First-principles data

* tetragonal CuH4WNS4 (space group I-4): r²SCAN+D3(BJ) unit cell volume 342.6 Å³, number of atoms in the cell 22
* orthorhombic CdBeSe2 (space group Pmc2_1): HSE06 volume of the unit cell 178.8 Å³, number of formula units Z 2
* MgCrTi(PO4)3 (space group R3c): r²SCAN+U volume of the conventional unit cell (hexagonal axes) 1285 Å³, number of formula units Z 6
* cubic Mg32GeC15 (space group Im-3m): r²SCANh unit cell volume (Z = 2) 1315 Å³